Calculated properties

With r2SCAN+U, we obtain for InNiLiF6 [P4_2nm, no. 102] an energy above the convex hull of 8 meV per atom and a D_calc of 4.62 g/cc.
Calculations on ordered TlMg0.5Hg0.5Cl3 [P2_1/c, no. 14] with r2SCAN+rVV10 yield an energy above the convex hull of 35 meV per atom, a cohesive energy (E_coh) of 2.91 eV atom⁻¹, a D_calc of 5.47 g/cc and a formation energy with SOC of -1.360 eV atom⁻¹.
Calculations on AlS2H [Cmc2_1, no. 36] with r2SCAN+rVV10 yield an energy above the convex hull of 15 meV per atom, a cohesive energy (E_coh) of 3.90 eV atom⁻¹ and a D_calc of 2.21 g/cc.
Calculations on MnKSbSe3 [P2_1/m, no. 11] with r2SCAN+rVV10 yield an energy above the convex hull of 16 meV per atom, a cohesive energy (E_coh) of 3.38 eV atom⁻¹, a D_calc of 4.23 g/cc and a formation energy with SOC of -0.832 eV atom⁻¹.